compound & symmetry & method & remark & result \\
\hline
MnPt7 & Fm-3m & PBEsol & not the ground state & E_form -0.2 eV per atom \\
F6IrMg & P312 & r²SCAN & - & Pugh's ratio B/G 2.01; longitudinal speed of sound 4.50 km s⁻¹; S-wave velocity V_S 2.46 km s⁻¹; mean sound velocity v_m 2.75 km s⁻¹; characteristic Debye temperature Θ 359 K; κ_L,min 1.0 W/m·K \\
Na (100) (Im-3m) deposited on SrHg (100) (Pm-3m), fit 4 & - & r2SCAN+rVV10 & - & interface separation energy 1.02 J/m²; minimum distance across the interface d_min 3.08 Å; ΔΦ (Na relative to SrHg) -1.19 eV \\
InS2Y4 & Cmcm & r2SCAN+rVV10 & - & V_zz at the In nucleus 6.70 ×10²¹ V/m²; asymmetry parameter η of the In EFG tensor 0.10; In quadrupolar coupling magnitude 125 MHz; max. NQR freq. (In) 20.8 MHz; V_zz at the S nucleus -1.17 ×10²¹ V/m²; asymmetry parameter η of the S EFG tensor 0.78 \\